DFT results

Within Boltzmann equation in PET-OMat, on a structure that the potential relaxed and DFT didn't, Mg<sub>2</sub>Ni<sub>3</sub>O<sub>6</sub> in C2 (temperature: 300) (remark: without scattering by spins) is found to have a phonon thermal conductivity in the direction of highest conductivity at room temperature from Boltzmann transport calculations with an ML potential of 5.20 W/mK and a κ<sub>L</sub> along a at room temperature (MLIP, BTE) of 5.20 W/mK.